r2SCAN run on Ga5Ir3La2 in Ibam, orthorhombic finished: energy above the convex hull = 0.0 meV/atom, E_coh = 5.17 eV atom⁻¹, N(EF) = 0.45 per eV per atom, bare electronic specific heat coefficient γ = 10.7 mJ/(mol K²), density = 10.54 g/cc, formation energy E_f calculated with spin–orbit coupling (SOC) = -0.823 eV atom⁻¹
r2SCAN run on AlMg3Sn2 in Cmmm, orthorhombic finished: energy above the convex hull = 147 meV/atom, E_coh = 2.59 eV atom⁻¹, N(EF) = 0.36 per eV per atom, bare electronic specific heat coefficient γ = 5.10 mJ/(mol K²), density = 4.29 g/cc, formation energy E_f calculated with spin–orbit coupling (SOC) = -0.047 eV atom⁻¹
r2SCAN run on MgMnPd2 in P4/mmm, tetragonal finished: energy above the convex hull = 21 meV/atom, E_coh = 3.90 eV atom⁻¹, N(EF) = 0.16 per eV per atom, bare electronic specific heat coefficient γ = 1.52 mJ/(mol K²), density = 7.94 g/cc
r2SCAN run on PdAlO2 in P63/mmc finished: energy above the convex hull = 0.0 meV/atom, E_coh = 5.57 eV atom⁻¹, N(EF) = 0.11 per eV per atom, bare electronic specific heat coefficient γ = 1.04 mJ/(mol K²), density = 6.63 g/cc